Computed values

Within r²SCAN shifted to the HSE06 gap, rhombohedral Rh2Ba3O9 (R-3c) is found to have a computed excess of the optical onset over the energy gap of 0.02 eV, a direct absorption onset at α = 10 μm⁻¹ of 2.28 eV, an α_dir(589 nm) of 0.00 per μm and a limiting efficiency of a 0.5-micrometre-thick solar cell based on the direct absorption spectrum of 18.6 %.
Within r²SCAN+rVV10 shifted to the HSE06 gap, monoclinic Ca4BaTe5 (C2/m) is found to have a computed excess of the optical onset over the energy gap of 0.84 eV, a direct absorption onset at α = 10 μm⁻¹ of 3.27 eV, an α_dir(589 nm) of 0.00 per μm and a limiting efficiency of a 0.5-micrometre-thick solar cell based on the direct absorption spectrum of 3.1 %.
Within r²SCAN+U+rVV10 shifted to the HSE06 gap, monoclinic VFe2Br8 (C2/m) is found to have a computed excess of the optical onset over the energy gap of 0.30 eV, a direct absorption onset at α = 10 μm⁻¹ of 2.32 eV, an α_dir(589 nm) of 0.081 per μm and a limiting efficiency of a 0.5-micrometre-thick solar cell based on the direct absorption spectrum of 14.0 %.
Within r²SCAN shifted to the HSE06 gap, trigonal OsRuSrO6 (P312) is found to have a computed excess of the optical onset over the energy gap of 0.41 eV, a direct absorption onset at α = 10 μm⁻¹ of 1.83 eV and a limiting efficiency of a 0.5-micrometre-thick solar cell based on the direct absorption spectrum of 22.8 %.
Ca11GaP9 (Iba2) was studied in r²SCAN shifted to the HSE06 gap, where its computed excess of the optical onset over the energy gap equals 0.20 eV, its direct absorption onset at α = 10 μm⁻¹ equals 2.54 eV, its α_dir(589 nm) equals 0.00 per μm and its limiting efficiency of a 0.5-micrometre-thick solar cell based on the direct absorption spectrum equals 13.8 %.
Within r²SCAN+U shifted to the HSE06 gap, orthorhombic TaCr2MnO8 (Cmmm) is found to have a computed excess of the optical onset over the energy gap of 0.00 eV, a direct absorption onset at α = 10 μm⁻¹ of 1.02 eV, an α_dir(589 nm) of 4.3 per μm and a limiting efficiency of a 0.5-micrometre-thick solar cell based on the direct absorption spectrum of 31.5 %.
Tl3La2BiS6 (C2/m) was studied in r²SCAN+rVV10 shifted to the HSE06 gap, where its computed excess of the optical onset over the energy gap equals 0.75 eV, its direct absorption onset at α = 10 μm⁻¹ equals 2.82 eV, its α_dir(589 nm) equals 0.00 per μm and its limiting efficiency of a 0.5-micrometre-thick solar cell based on the direct absorption spectrum equals 7.3 %.
Within r²SCAN+rVV10 shifted to the HSE06 gap, MnC6H2O4N2·2H2O (P-1) is found to have a computed excess of the optical onset over the energy gap of 0.09 eV, a direct absorption onset at α = 10 μm⁻¹ of 5.17 eV, an α_dir(589 nm) of 0.00 per μm and a limiting efficiency of a 0.5-micrometre-thick solar cell based on the direct absorption spectrum of 10.0 %.
tetragonal PbSbSe2F (P4/nmm) was studied in r²SCAN+rVV10 shifted to the HSE06 gap, where its computed excess of the optical onset over the energy gap equals 0.00 eV, its direct absorption onset at α = 10 μm⁻¹ equals 0.60 eV, its α_dir(589 nm) equals 63 per μm and its limiting efficiency of a 0.5-micrometre-thick solar cell based on the direct absorption spectrum equals 8.7 %.
Within r²SCAN+rVV10 shifted to the HSE06 gap, rhombohedral CdHgCl2 (R-3m) is found to have a computed excess of the optical onset over the energy gap of 1.19 eV, a direct absorption onset at α = 10 μm⁻¹ of 2.99 eV, an α_dir(589 nm) of 0.00 per μm and a limiting efficiency of a 0.5-micrometre-thick solar cell based on the direct absorption spectrum of 2.9 %.
Within r²SCAN+rVV10 shifted to the HSE06 gap, monoclinic GdSr3Sb3 (Cc) is found to have a computed excess of the optical onset over the energy gap of 0.24 eV, a direct absorption onset at α = 10 μm⁻¹ of 1.66 eV, an α_dir(589 nm) of 27 per μm and a limiting efficiency of a 0.5-micrometre-thick solar cell based on the direct absorption spectrum of 25.3 %.
tetragonal magnesium indium telluride (MgIn2Te4) (I-4) was studied in r²SCAN shifted to the HSE06 gap + spin-orbit coupling, where its computed excess of the optical onset over the energy gap equals 0.08 eV, its direct absorption onset at α = 10 μm⁻¹ equals 2.46 eV, its α_dir(589 nm) equals 2.8 per μm and its limiting efficiency of a 0.5-micrometre-thick solar cell based on the direct absorption spectrum equals 25.3 %.
trigonal IrFeTlO6 (P312) was studied in r²SCAN+U shifted to the HSE06 gap, where its computed excess of the optical onset over the energy gap equals 0.08 eV, its direct absorption onset at α = 10 μm⁻¹ equals 1.37 eV, its α_dir(589 nm) equals 40 per μm and its limiting efficiency of a 0.5-micrometre-thick solar cell based on the direct absorption spectrum equals 29.2 %.
Within r²SCAN+rVV10 shifted to the HSE06 gap, Cs2YNpSe4 (P2/m) is found to have a computed excess of the optical onset over the energy gap of 0.02 eV, a direct absorption onset at α = 10 μm⁻¹ of 2.42 eV, an α_dir(589 nm) of 6.3 per μm and a limiting efficiency of a 0.5-micrometre-thick solar cell based on the direct absorption spectrum of 29.2 %.
Within r²SCAN+rVV10 shifted to the HSE06 gap, orthorhombic GaInCa2Se5 (Cmc21) is found to have a computed excess of the optical onset over the energy gap of 0.25 eV, a direct absorption onset at α = 10 μm⁻¹ of 2.86 eV, an α_dir(589 nm) of 0.00 per μm and a limiting efficiency of a 0.5-micrometre-thick solar cell based on the direct absorption spectrum of 15.2 %.
Within r²SCAN+rVV10 shifted to the HSE06 gap, C14H6Br2O2 (P-1) is found to have a computed excess of the optical onset over the energy gap of 0.08 eV, a direct absorption onset at α = 10 μm⁻¹ of 2.45 eV, an α_dir(589 nm) of 0.00 per μm and a limiting efficiency of a 0.5-micrometre-thick solar cell based on the direct absorption spectrum of 17.3 %.
Within r²SCAN+rVV10 shifted to the HSE06 gap, monoclinic InHg2F8 (C2/m) is found to have a computed excess of the optical onset over the energy gap of 0.01 eV, a direct absorption onset at α = 10 μm⁻¹ of 0.85 eV, an α_dir(589 nm) of 4.6 per μm and a limiting efficiency of a 0.5-micrometre-thick solar cell based on the direct absorption spectrum of 26.0 %.
monoclinic HgPb2O2I2 (C2/m) was studied in r²SCAN shifted to the HSE06 gap + spin-orbit coupling, where its computed excess of the optical onset over the energy gap equals 0.48 eV, its direct absorption onset at α = 10 μm⁻¹ equals 3.16 eV, its α_dir(589 nm) equals 0.00 per μm and its limiting efficiency of a 0.5-micrometre-thick solar cell based on the direct absorption spectrum equals 6.2 %.
Within r²SCAN+rVV10 shifted to the HSE06 gap, monoclinic ZrPbTl2Se4 (C2/c) is found to have a computed excess of the optical onset over the energy gap of 0.82 eV, a direct absorption onset at α = 10 μm⁻¹ of 2.41 eV, an α_dir(589 nm) of 2.9 per μm and a limiting efficiency of a 0.5-micrometre-thick solar cell based on the direct absorption spectrum of 12.6 %.
Within r²SCAN+rVV10 shifted to the HSE06 gap, orthorhombic MgCaBaTe3 (Cmcm) is found to have a computed excess of the optical onset over the energy gap of 0.70 eV, a direct absorption onset at α = 10 μm⁻¹ of 3.88 eV, an α_dir(589 nm) of 0.00 per μm and a limiting efficiency of a 0.5-micrometre-thick solar cell based on the direct absorption spectrum of 7.4 %.
Ta3SeI4Br3 (P3m1) was studied in r²SCAN+rVV10 shifted to the HSE06 gap, where its computed excess of the optical onset over the energy gap equals 0.01 eV, its direct absorption onset at α = 10 μm⁻¹ equals 1.74 eV, its α_dir(589 nm) equals 0.76 per μm and its limiting efficiency of a 0.5-micrometre-thick solar cell based on the direct absorption spectrum equals 30.7 %.
Within r²SCAN+U shifted to the HSE06 gap, rhombohedral RuNi2AgO6 (R3) is found to have a computed excess of the optical onset over the energy gap of 0.12 eV, a direct absorption onset at α = 10 μm⁻¹ of 1.35 eV, an α_dir(589 nm) of 47 per μm and a limiting efficiency of a 0.5-micrometre-thick solar cell based on the direct absorption spectrum of 29.3 %.
Within r²SCAN+rVV10 shifted to the HSE06 gap, rhombohedral RbCmPo2 (R-3m) is found to have a computed excess of the optical onset over the energy gap of 0.09 eV, a direct absorption onset at α = 10 μm⁻¹ of 2.48 eV, an α_dir(589 nm) of 4.7 per μm and a limiting efficiency of a 0.5-micrometre-thick solar cell based on the direct absorption spectrum of 24.9 %.
monoclinic HgFr2Po2 (C2/m) was studied in r²SCAN+rVV10 shifted to the HSE06 gap, where its computed excess of the optical onset over the energy gap equals 0.47 eV, its direct absorption onset at α = 10 μm⁻¹ equals 2.48 eV, its α_dir(589 nm) equals 2.4 per μm and its limiting efficiency of a 0.5-micrometre-thick solar cell based on the direct absorption spectrum equals 17.1 %.
Tl2S3 (Cmc21) was studied in r²SCAN+rVV10 shifted to the HSE06 gap, where its computed excess of the optical onset over the energy gap equals 0.37 eV, its direct absorption onset at α = 10 μm⁻¹ equals 2.48 eV, its α_dir(589 nm) equals 5.2 per μm and its limiting efficiency of a 0.5-micrometre-thick solar cell based on the direct absorption spectrum equals 21.7 %.
Within r²SCAN+rVV10 shifted to the HSE06 gap, monoclinic Bi2ZnCa2 (P21/c) is found to have a computed excess of the optical onset over the energy gap of 0.34 eV, a direct absorption onset at α = 10 μm⁻¹ of 1.52 eV, an α_dir(589 nm) of 30 per μm and a limiting efficiency of a 0.5-micrometre-thick solar cell based on the direct absorption spectrum of 15.9 %.
Within r²SCAN+rVV10 shifted to the HSE06 gap, hexagonal ScRbSe2 (P63/mmc) is found to have a computed excess of the optical onset over the energy gap of 0.81 eV, a direct absorption onset at α = 10 μm⁻¹ of 3.17 eV, an α_dir(589 nm) of 0.00 per μm and a limiting efficiency of a 0.5-micrometre-thick solar cell based on the direct absorption spectrum of 2.2 %.
Sr4Bi6Se13 (P21/m) was studied in r²SCAN shifted to the HSE06 gap + spin-orbit coupling, where its computed excess of the optical onset over the energy gap equals 0.00 eV, its direct absorption onset at α = 10 μm⁻¹ equals 1.52 eV, its α_dir(589 nm) equals 39 per μm and its limiting efficiency of a 0.5-micrometre-thick solar cell based on the direct absorption spectrum equals 14.0 %.
monoclinic VH2Cl6 (C2) was studied in r²SCAN+U+rVV10 shifted to the HSE06 gap, where its computed excess of the optical onset over the energy gap equals 0.16 eV, its direct absorption onset at α = 10 μm⁻¹ equals 3.96 eV, its α_dir(589 nm) equals 0.00 per μm and its limiting efficiency of a 0.5-micrometre-thick solar cell based on the direct absorption spectrum equals 6.0 %.
Within r²SCAN+rVV10 shifted to the HSE06 gap, orthorhombic SbSF (Pnma) is found to have a computed excess of the optical onset over the energy gap of 0.18 eV, a direct absorption onset at α = 10 μm⁻¹ of 3.27 eV, an α_dir(589 nm) of 0.00 per μm and a limiting efficiency of a 0.5-micrometre-thick solar cell based on the direct absorption spectrum of 15.8 %.
Within r²SCAN shifted to the HSE06 gap + spin-orbit coupling, monoclinic Pb3Te2I2 (C2/m) is found to have a computed excess of the optical onset over the energy gap of 0.07 eV, a direct absorption onset at α = 10 μm⁻¹ of 1.61 eV, an α_dir(589 nm) of 48 per μm and a limiting efficiency of a 0.5-micrometre-thick solar cell based on the direct absorption spectrum of 23.9 %.
Within r²SCAN+rVV10 shifted to the HSE06 gap, orthorhombic In2K3As3 (Cmce) is found to have a computed excess of the optical onset over the energy gap of 0.15 eV, a direct absorption onset at α = 10 μm⁻¹ of 2.16 eV, an α_dir(589 nm) of 9.6 per μm and a limiting efficiency of a 0.5-micrometre-thick solar cell based on the direct absorption spectrum of 28.2 %.